Computed values

compound & space group & case & theory & remark & result \\
\hline
Ba$_4$PC & P2/m & - & PBEsol & - & average DOS within approximately ±0.2 eV of the Fermi level 0.704 states/eV per atom; G$_H$ 4.61 GPa; E$_{VRH}$ 12.08 GPa; ν$_H$ 0.310; longitudinal sound velocity v$_l$ (polycrystalline) 2.085 km s⁻¹; transverse sound velocity v$_t$ of the polycrystalline aggregate 1.094 km s⁻¹ \\
MoPd$_2$Ag & P4/mmm & under an applied pressure of 16 GPa & HSEsol & - & average DOS within approximately ±0.2 eV of the Fermi level 0.394 states/eV per atom; DOS spin polarization near E$_F$ 86.15 %; largest single-site spin moment (m$_{max}$) 2.416 μB \\
TiIr7 & Fm-3m & +1% biaxial strain in the (001) plane & r2SCAN & - & average DOS within approximately ±0.2 eV of the Fermi level 0.593 states/eV per atom; elastic strain energy 5.346 meV atom⁻¹; ⟨σ$_∥$⟩ (tension positive) 5.893 GPa \\
V$_2$WRu$_3$Si$_3$ & Amm2 & - & LDA & doubtful: the average over energy may be far from the value at the Fermi level itself, and can even change the other way & average DOS within approximately ±0.2 eV of the Fermi level 1.000 states/eV per atom \\
YSn$_2$ & P6/mmm & - & r2SCAN-L & - & average DOS within approximately ±0.2 eV of the Fermi level 0.761 states/eV per atom; average electron speed at the Fermi level 5.671 10⁵ m/s \\
TaW$_2$S$_4$Se$_2$ & P3m1 & +0.75% biaxial strain parallel to (0001) & rMGGAC & - & average DOS within approximately ±0.2 eV of the Fermi level 0.264 states/eV per atom \\
Sc$_3$NiZn$_2$(110) surface & P4/mmm & 9.1 Å thick & LDA & - & average DOS within approximately ±0.2 eV of the Fermi level 0.922 states/eV per atom \\
Co$_2$Al$_5$ & C2/m & - & HISS & - & average DOS within approximately ±0.2 eV of the Fermi level 0.210 states/eV per atom \\